r²SCAN run on V4Pd5 (I4/mmm) finished: unit-cell volume (Z = 2) = 253.4 Å³
GGA-PBEsol run on Al₂CaHg₂Mg (P-3m1, No. 164) finished: volume of the conventional unit cell = 127.8 Å³, number of atoms in the cell = 6